First-principles data

When Pd₄CuAg₄ (I4/mmm, tetragonal) is calculated with r2SCAN, the shear modulus μ is 45.1 GPa, the Young's modulus is 122 GPa, the Poisson's ratio σ is 0.36, the calculated density is 10.9 g cm⁻³, the bulk modulus is 142 GPa and the universal anisotropy index (5G_V/GR + KV/KR − 6) is 1.3. We ran r2SCAN on HfZr3Co4 (Pmmm) and found that its shear modulus μ is 71.4 GPa, its Young's modulus is 182 GPa, its Poisson's ratio σ is 0.28, its calculated density is 8.72 g cm⁻³, its bulk modulus is 137 GPa and its universal anisotropy index (5G_V/GR + KV/KR − 6) is 0.01. We ran r2SCAN+D4 on Li₂LuCu₂Te₄ (P3̄m1, trigonal) and found that its shear modulus μ is 17 GPa and its Young's modulus is 45 GPa. We ran r2SCAN on NiZnAs (F4̄3m, cubic) and found that its shear modulus μ is 31.5 GPa, its Young's modulus is 86.6 GPa, its Poisson's ratio σ is 0.37, its calculated density is 7.47 g cm⁻³, its bulk modulus is 115 GPa and its universal anisotropy index (5G_V/GR + KV/KR − 6) is 0.11.